We ran MACE-MPA-0 (machine-learned potential) on MgZnO2 (Pmn21) and found that its cell volume is 102.5 Å³ and its number of atoms in the cell is 8.

We ran Stillinger-Weber (force field) on ordered Hg0.5Zn0.5S (P63mc) and found that its unit cell volume (16 atoms) is 357.0 Å³ and its volume per atom is 22.31 Å³.

We ran DFT-PBEsol on Mg2CuZnO4 (P4mm) and found that its unit cell volume (8 atoms) is 75.33 Å³.

We ran DFT (r2SCAN) on YCo4Cu (Cmmm) and found that its unit cell volume is 331.9 Å³, its number of atoms in the cell is 24 and its volume per atom is 13.83 Å³.

When Mo4ZnAlC2 (P-6m2) is calculated with DFT (r2SCAN), the cell volume V (Z = 1) is 105.7 Å³ and the volume per atom is 13.21 Å³.

When HfPbSi2O8 (Pmmm) is calculated with SevenNet-l3i5 (machine-learned potential), the cell volume is 132.1 Å³ and the number of atoms in the cell is 12.

When KSbO3 (potassium metaantimonate) (Pm-3m) is calculated with DFT (r2SCAN), the unit cell volume is 62.20 Å³ and the number of formula units Z is 1.

We ran r2SCAN+rVV10 on Tl2Cu2SnSe4 (Ibam) and found that its volume of the unit cell is 892.8 Å³ and its number of formula units Z is 4.